Calculated properties

| Compound | Symmetry | Case | Functional | Volume [Å³ per atom] |
|---|---|---|---|---|
| AlIn4PSb4 | R3m | - | PET-OMAD-S (machine-learned potential) | 31.5 |
| Cd3SeTe2 | Immm | - | PET-OMAD-S (machine-learned potential) | 25.5 |
| SnCu2Te3 | Cc | - | DFT-PBEsol | 28.0 |
| Ba3As2S8 | P21/c | - | r2SCAN+rVV10 | 26.8 |
| Au4Cu5Ta | P4/mmm | - | DFT (r2SCAN) | 14.5 |
| PdIr2CoLa6 | R3 | - | DFT (r2SCAN) | 29.6 |
| InCuPdHf | F-43m | +4.5% biaxial strain in the (110) plane | hybrid DFT (HSE06) | 17.8 |
| B2Al2P3Sb | R3m | - | PET-MAD-S 1.6 (machine-learned potential) | 17.5 |